crystal & space group & method & result \\
\hline
Heusler LiPd2Ge & Fm-3m & DFT-r2SCAN & conventional cell volume (Z = 4) 219.0 Å³ \\
orthorhombic Ba2LaCu3O7 & Pmmm, orthorhombic & vdW-DF2 & conventional cell volume (13 atoms) 198.8 Å³ \\
monoclinic Ca3ZnCoO6 & C2/c, monoclinic & r2SCAN+U & conventional cell volume (44 atoms) 512.6 Å³ \\
tetragonal LaNi2 & I4/mmm, tetragonal & DFT-r2SCAN & conventional cell volume 222.4 Å³; number of atoms in the cell 12 \\
orthorhombic CO2 & Pnma, orthorhombic & rVV10 & conventional cell volume (12 atoms) 168.5 Å³ \\
orthorhombic Sr2ZnTiS5 & Cmc21, orthorhombic & DFT-r2SCAN & conventional cell volume (36 atoms) 792.7 Å³ \\
rhombohedral BSe & R-3m, rhombohedral & r2SCAN+rVV10 & conventional cell volume (hexagonal axes) 194.9 Å³; number of atoms in the cell 12 \\
tetragonal Zn2GeSiAs4 & I-42m, tetragonal & vdW-DF3-opt2 & conventional cell volume 358.3 Å³; number of atoms in the cell 16 \\